{"formula": "Sc₂AgAl₈", "sg": "P4/mmm, #123", "xc": "r²SCAN", "unit cell volume [Å³]": 192.7, "number of formula units Z": 1, "volume per atom [Å³]": 17.52}
{"formula": "AlGaMgO₄", "sg": "R3m, #160", "xc": "DFT-LDA", "unit-cell volume (hexagonal axes, 21 atoms) [Å³]": 213.7}
{"formula": "Tl₂PbI₄", "sg": "C2/m, #12", "xc": "r2SCAN+rVV10", "unit cell volume (14 atoms) [Å³]": 572.6, "volume per atom [Å³]": 40.90}
{"formula": "AgCuIn6", "sg": "C2/m", "xc": "GGA-PBEsol", "cell volume V (16 atoms) [Å³]": 368.6}
{"formula": "Sr3I2Cl4", "sg": "R-3m", "xc": "r2SCAN+rVV10", "unit cell volume (hexagonal axes, 27 atoms) [Å³]": 915.6}
{"formula": "ThSbN", "sg": "I4/mmm", "xc": "r²SCAN", "volume of the conventional unit cell [Å³]": 283.4, "number of atoms in the cell": 12, "volume per atom [Å³]": 23.62}
{"formula": "Zn₂InAl₃O₈", "sg": "Cm, #8", "xc": "r²SCAN", "unit cell volume [Å³]": 292.2, "number of formula units Z": 2, "volume per atom [Å³]": 10.44}
{"formula": "TiTa", "sg": "Pm3̄m, #221", "xc": "GGA-PBE", "unit cell volume [Å³]": 35.02, "number of formula units Z": 1}
{"formula": "La₄PtCu₃", "sg": "Pmm2, #25", "xc": "r²SCAN", "volume of the unit cell (8 atoms) [Å³]": 201.8}
{"formula": "Cs₂CrP₂", "sg": "Cmcm, #63", "xc": "r2SCAN+rVV10", "unit cell volume [Å³]": 632.0, "number of formula units Z": 4}
{"formula": "VCu8", "sg": "I4/mmm", "xc": "r²SCAN", "remark": "not the ground state", "unit-cell volume [Å³]": 214.5, "number of atoms in the cell": 18}
{"formula": "GaBN2", "sg": "P-6m2", "xc": "BEEF-vdW", "remark": "doubtful: it relaxed to a cell whose proportions differ from the given one's by over 8%", "volume of the conventional unit cell (4 atoms) [Å³]": 58.51, "volume per atom [Å³]": 14.63}
{"formula": "CuGa₂Si₂N₅", "sg": "Pbcn, #60", "xc": "r²SCAN", "unit-cell volume (40 atoms) [Å³]": 437.6, "volume per atom [Å³]": 10.94}
{"formula": "Ag₃AsSe₃", "sg": "R3c, #161", "xc": "GGA-PBEsol", "unit cell volume (hexagonal axes, Z = 6) [Å³]": 934.6}
{"formula": "Na₃TaSe₄", "sg": "I4̄2m, #121", "xc": "MACE-MPA-0 (machine-learned potential)", "unit cell volume [Å³]": 523.8, "number of formula units Z": 2}
{"formula": "Ti2NbCP2", "sg": "P3m1", "xc": "SevenNet-l3i5 (machine-learned potential)", "unit cell volume [Å³]": 82.70, "number of atoms in the cell": 6, "volume per atom [Å³]": 13.78}
{"formula": "KPaUO6", "sg": "Imma", "xc": "r²SCAN", "conventional cell volume [Å³]": 716.4, "number of atoms in the cell": 36, "volume per atom [Å³]": 19.90}
{"formula": "CoGe2", "sg": "Fm-3m", "xc": "r²SCAN", "conventional cell volume [Å³]": 175.3, "number of atoms in the cell": 12}
{"formula": "AgCd", "sg": "Pm3̄m, #221", "xc": "GGA-PBE", "volume of the unit cell (2 atoms) [Å³]": 39.03}
{"formula": "ZnGa2GeP4", "sg": "I-4", "xc": "r²SCAN", "cell volume [Å³]": 321.0, "number of atoms in the cell": 16}
{"formula": "NdCu3Fe4O12", "sg": "Im-3", "xc": "r²SCAN", "cell volume V [Å³]": 392.0, "number of formula units Z": 2}
{"formula": "TlSi18As6", "sg": "P-31m", "xc": "r²SCAN", "volume of the unit cell [Å³]": 587.5, "number of atoms in the cell": 25}
{"formula": "KSnH", "sg": "P2₁/m, #11", "xc": "r²SCAN", "cell volume V [Å³]": 166.1, "number of formula units Z": 2}
{"formula": "TaVW2O11", "sg": "R3m", "xc": "PBE+D3(BJ)", "volume of the unit cell (hexagonal axes) [Å³]": 675.5, "number of formula units Z": 3}